We ran hybrid DFT (HSE06) on Mg on Ga's site next to S on O's site in β-Ga2O3 (C2/m) (remark: Mg_Ga–S_O(+5) has rearranged away from the named sites; Mg_Ga–S_O(+5) may not be converged; shallow levels aren't counted) and found that its most positive stable net charge is 5 e.
When Y on Hf's site in HfO2 (Pca21) is calculated with hybrid DFT (HSE06) (remark: the host may rearrange around Y_Hf(+1); shallow levels aren't counted), the most positive stable net charge is 1 e.
When C on As's site next to Cu on Ga's site in zinc-blende GaAs (F-43m) is calculated with hybrid DFT (HSE06) (remark: C_As–Cu_Ga(0) may not be converged; shallow levels aren't counted), the most positive stable net charge is 0 e.
When the Ge_Si–N_Si pair in c-Si is calculated with hybrid DFT (HSE06) (remark: shallow levels aren't counted), the most positive stable net charge is 1 e and the lowest stable charge state q_min is -1 e.
When the F_O–N_O pair in C-type O3Y2 is calculated with hybrid DFT (HSE06) (remark: F_O–N_O(+5) may not be converged; shallow levels aren't counted), the most positive stable net charge is 5 e.
When N_i in wurtzite GaN is calculated with hybrid DFT (HSE06) (remark: shallow levels aren't counted), the most positive stable net charge is 3 e and the lowest stable charge state q_min is -1 e.